DFT results

* half-Heusler YPdBi in F-43m, electron transport: r2SCAN + SOC (remark: The undoped crystal's own electrons and holes change the coefficient by 10 μV/K or more up to 10¹⁹ per cm³ at 300 K, up to 10²⁰ at 600 K and up to 10²⁰ at 900 K, and the second set's often at heavier doping and lower temperature too. Those values, of which some even have their sign reversed, hang on the gap, and on giving electrons and holes the same relaxation time. HSE06 gives these bands a gap of 0.12 eV) maximum PF/τ at room temperature 22 ×10¹⁰ W/(m K² s), maximum PF/τ at 600 K 55 ×10¹⁰ W/(m K² s), maximum PF/τ at 900 K 92 ×10¹⁰ W/(m K² s)
* FeIrO5 in P-1: r2SCAN+U magnetic polarization J 0.53 T, spin polarization P at the Fermi energy -10 %
* KSnSbTe₃ in P2₁/m: r2SCAN+rVV10 calculated VBM–CBM gap 0.79 eV
* Y2Ir2O7 in Fd-3m: r²SCAN calculated E_g (insulating spin channel) 2.38 eV
* TaS₂H in R3m, atomically thin sheet, layer count 2: HSE06+D3 calculated VBM–CBM gap 3.01 eV
* WPd2Pt6 in Immm: r²SCAN calculated density 18.98 g cm⁻³, average nearest-neighbor distance 2.721 Å, unit cell dimension a 3.924 Å, lattice constant b 8.315 Å, lattice parameter c 8.403 Å, avg. distance from Pt to its 12 NNs 2.785 Å
* CuAuS in Cmcm: Boltzmann equation in r2SCAN proportion of κ_L due to wave-like phonon tunnelling at room temperature (Boltzmann equation, r2SCAN) 3.09 %, lattice thermal conductivity anisotropy ratio κ_max/κ_min at room temperature (BTE, r2SCAN) 2.62, smallest principal value of the lattice thermal conductivity tensor at room temperature from the Boltzmann transport equation with r²SCAN 1.61 W/m·K, average frequency-normalised phonon linewidth at room temperature (Boltzmann transport, r2SCAN) 3.31 %, mean phonon thermal conductivity at room temperature calculated with the r2SCAN functional 2.97 W/m·K
* Mg₃Ag₄Al in R-3m: r²SCAN electric field gradient V_zz at Al 0.09 ×10²¹ V/m², Al quadrupolar asymmetry parameter η_Q 0.00, magnitude of e²qQ/h at the Al site 0.323 MHz, max. NQR freq. (Al) 0.097 MHz
* Mg₆Bi₂AsN in Fm-3m: r2SCAN + SOC (remark: The undoped crystal's own electrons and holes change the coefficient by 10 μV/K or more up to 10¹⁸ per cm³ at 600 K and up to 10¹⁹ at 900 K, and the second set's often at heavier doping and lower temperature too. Those values, of which some even have their sign reversed, hang on the gap, and on giving electrons and holes the same relaxation time. r2SCAN usually makes a gap too narrow. HSE06 gives these bands a gap of 0.39 eV) electrical conductivity per relaxation time σ/τ of the undoped material at room temperature 0.0014 ×10¹⁸ per Ω m s, electrical conductivity per relaxation time σ/τ of the undoped material at 600 K 0.085 ×10¹⁸ per Ω m s, electrical conductivity per relaxation time σ/τ of the undoped material at 900 K 0.44 ×10¹⁸ per Ω m s
* CaLa₂Rh₄As₃ in P-4m2: r²SCAN La 5d electron count per atom (filled states) 2.1, centroid of the occupied La 5d PDOS (E_F = 0) -2.79 eV, La 4f electron count per atom (filled states) 0.2, centroid of the occupied La 4f PDOS (E_F = 0) -1.84 eV, Rh 4d electron count per atom (filled states) 8.3, centroid of the occupied Rh 4d PDOS (E_F = 0) -2.66 eV
* C₁₄H₄S₁₂ in P-1, +1% strain applied along the [010] axis: rVV10 m_e* 2.49 m_0
* RhSi in P2₁/c: B3LYP calculated VBM–CBM gap 0.08 eV